DFT results

Task: estimate the r2SCAN meta-GGA result for the (001) surface of TlPt4As4P2 (space group #9).
Answer: C adsorption energy (r2SCAN) 3.56 eV, E_ads of CH3 (r2SCAN) -0.17 eV and difference in adsorption energy (C minus CH3) at the r2SCAN level 3.72 eV